{"formula": "InGaAs2(100) (P-4m2) [zincblende (110)] with a ZrRu(100) (Pm-3m) overlayer, coincidence cell 4", "xc": "r²SCAN+rVV10 with HSE06 band edges", "remark": "this method failed a lab check: a barrier's change between two metals on one substrate", "ΦBn [eV]": 0.0569, "ΦBp [eV]": 0.502}
{"formula": "Fm-3m CoSi2(111) on I4/mmm Li2CN2(101)", "xc": "r²SCAN+rVV10 with HSE06 band edges", "remark": "this method failed a lab check: a barrier's change between two metals on one substrate", "ΦBn [eV]": 2.61, "ΦBp [eV]": 2.31}